r2SCAN+rVV10 run on Tl3AsO4 (P63) finished: unit-cell volume (16 atoms) = 314.9 Å³, volume per atom = 19.68 Å³
MACE-MPA-0 (machine-learned potential) run on ZrMoC2 (P4/mmm) finished: cell volume (4 atoms) = 46.56 Å³
AM05 run on Ba2H3Br (P-3m1) finished: unit cell volume (Z = 1) = 127.8 Å³
GGA-PBEsol run on RbOs2C6 (rubidium osmium carbide) (Fd-3m) finished: unit cell volume (Z = 8) = 1374 Å³, volume per atom = 19.09 Å³
r²SCAN run on Fr4CdP2 (R-3m) finished: unit-cell volume (hexagonal axes, 21 atoms) = 1005 Å³, volume per atom = 47.87 Å³
r²SCAN run on Cs2Sb2Al2O7 (P-3m1) finished: cell volume (Z = 1) = 254.3 Å³
r²SCAN run on Co8GeSi2 (Immm) finished: cell volume = 250.4 Å³, number of atoms in the cell = 22
r2SCAN-L run on MgZrRuRh intermetallic (F-43m) finished: unit cell volume = 259.9 Å³, number of atoms in the cell = 16
r²SCAN run on GeSi5 (C2/m) finished: unit cell volume = 493.3 Å³, number of atoms in the cell = 24
vdW-DF run on Al2In2PAsSb2 (Amm2) finished: volume of the unit cell = 486.3 Å³, number of atoms in the cell = 16
PET-OMat-S (machine-learned potential) run on GaCsS2-mC16 finished: volume of the unit cell (Z = 4) = 530.0 Å³, volume per atom = 33.12 Å³
r²SCAN run on Na2Ga2OSe3 (C2) finished: unit-cell volume = 356.6 Å³, number of atoms in the cell = 16
optB86b-vdW run on ordered PdGe0.5Si0.5 (P21/m) finished: unit-cell volume = 125.2 Å³, number of atoms in the cell = 8
TPSS run on CdCa2AsSb (Cmc21) finished: unit cell volume (20 atoms) = 562.2 Å³
rev-vdW-DF2 run on PtVS2Se2 (Pm) finished: volume of the conventional unit cell = 116.3 Å³, number of atoms in the cell = 6
PBE+D3(BJ) run on TaZrS4 (P2/m) finished: cell volume = 119.2 Å³, number of atoms in the cell = 6, volume per atom = 19.87 Å³
r2SCAN+D3(BJ)-ATM run on GeTiO4 (P21/c) finished: volume of the unit cell = 117.8 Å³, number of atoms in the cell = 12
PET-OMat-S (machine-learned potential) run on MgHg3SeTe3 (R3m) finished: unit cell volume (hexagonal axes, 24 atoms) = 834.3 Å³
MACE-MPA-0 (machine-learned potential) run on SrIrIn intermetallic (Pnma) finished: cell volume V (12 atoms) = 294.4 Å³
r²SCAN run on Ba3PbNd8Pd4O20 (Pc) finished: unit-cell volume (72 atoms) = 1084 Å³
r²SCAN run on Ni3Zn5 intermetallic (P4/mmm) finished: unit cell volume = 96.64 Å³, number of formula units Z = 1
HSE run on Cs2Cd3Te4 (Ibam) finished: conventional cell volume = 1429 Å³, number of atoms in the cell = 36
HSEsol run on Hf2Zr4Ni5Ru intermetallic (I4mm) finished: unit-cell volume = 382.3 Å³, number of formula units Z = 2
HSE run on TlPbBr3 (thallium lead bromide) (R-3c) finished: unit cell volume (hexagonal axes, Z = 6) = 1169 Å³